First-principles data

At the r2SCAN level, AgMg₁₁La in C2/m, No. 12 shows a La 5d PDOS per atom integrated over occupied states of 3.2, an occupied La 5d band center relative to the Fermi level of -1.18 eV, a La 4f PDOS per atom integrated over occupied states of 0.1, an occupied La 4f band center relative to the Fermi level of -0.88 eV, an Ag 4d PDOS per atom integrated over occupied states of 9.9 and an occupied Ag 4d band center relative to the Fermi level of -5.24 eV.

At the r2SCAN+rVV10 level, C18H8B2N4O4 in P-1 shows a C 2p PDOS per atom integrated over occupied states of 2.6, an occupied C 2p band center relative to the valence band maximum of -5.26 eV, a H 1s PDOS per atom integrated over occupied states of 0.7, an occupied H 1s band center relative to the valence band maximum of -5.71 eV, a B 2p PDOS per atom integrated over occupied states of 1.5 and an occupied B 2p band center relative to the valence band maximum of -4.82 eV.

According to r2SCAN, Mg2Pt2Zn in Immm has a Pt 5d PDOS per atom integrated over occupied states of 9.4, an occupied Pt 5d band center relative to the Fermi level of -3.42 eV, a Zn 3d PDOS per atom integrated over occupied states of 10 and an occupied Zn 3d band center relative to the Fermi level of -7.39 eV.

According to r2SCAN+rVV10, CrNiTe₄ in P2/m, No. 10 has a Te 5p PDOS per atom integrated over occupied states of 4.2 and an occupied Te 5p band center relative to the Fermi level of -3.02 eV.

At the r2SCAN level, Ga₂Pd₂MgSr in P3̄m1, No. 164 shows a Pd 4d PDOS per atom integrated over occupied states of 9.4, an occupied Pd 4d band center relative to the Fermi level of -3.33 eV, a Ga 4s PDOS per atom integrated over occupied states of 1.5, an occupied Ga 4s band center relative to the Fermi level of -6.32 eV, a Ga 4p PDOS per atom integrated over occupied states of 2.6 and an occupied Ga 4p band center relative to the Fermi level of -2.44 eV.

According to r2SCAN, Hf2Ni3CuIn2 in P3m1 has an In 5s PDOS per atom integrated over occupied states of 1.2, an occupied In 5s band center relative to the Fermi level of -6.60 eV, an In 5p PDOS per atom integrated over occupied states of 2.6 and an occupied In 5p band center relative to the Fermi level of -3.17 eV.

At the r2SCAN+U level, Ni₄O₉P₂ in P1̄, No. 2 shows a Ni 3d PDOS per atom integrated over occupied states of 8.2, an occupied Ni 3d band center relative to the valence band maximum of -2.84 eV, a P 3p PDOS per atom integrated over occupied states of 1.0, an occupied P 3p band center relative to the valence band maximum of -6.01 eV, an O 2p PDOS per atom integrated over occupied states of 5.1 and an occupied O 2p band center relative to the valence band maximum of -3.64 eV.

At the r2SCAN level, CaO in Pm-3m shows an O 2p PDOS per atom integrated over occupied states of 5.4 and an occupied O 2p band center relative to the valence band maximum of -1.72 eV.

According to r2SCAN, InZn₃Mg₄Ba₂ in P4̄m2, No. 115 has an In 5p PDOS per atom integrated over occupied states of 3.6 and an occupied In 5p band center relative to the Fermi level of -1.58 eV.

According to r2SCAN+rVV10, Ho₂Se₃ (diholmium triselenide) in Fddd, No. 70 has a Ho 5d PDOS per atom integrated over occupied states of 1.8, a Se 4p PDOS per atom integrated over occupied states of 4.6 and an occupied Se 4p band center relative to the valence band maximum of -1.90 eV.

At the r2SCAN level, EuPb₂AtF₅ in P4/nmm, No. 129 shows a Pb 6s PDOS per atom integrated over occupied states of 1.9, an occupied Pb 6s band center relative to the Fermi level of -9.15 eV, a Pb 6p PDOS per atom integrated over occupied states of 0.9, an occupied Pb 6p band center relative to the Fermi level of -6.83 eV, a Eu 5d PDOS per atom integrated over occupied states of 0.6 and an occupied Eu 5d band center relative to the Fermi level of -7.82 eV.

According to r2SCAN+rVV10, TlHfH2Cl8 in C2/m has a Tl 6s PDOS per atom integrated over occupied states of 1.5, an occupied Tl 6s band center relative to the Fermi level of -4.40 eV, a Tl 6p PDOS per atom integrated over occupied states of 1.0, a Hf 5d PDOS per atom integrated over occupied states of 2.4, a H 1s PDOS per atom integrated over occupied states of 0.5 and an occupied H 1s band center relative to the Fermi level of -6.22 eV.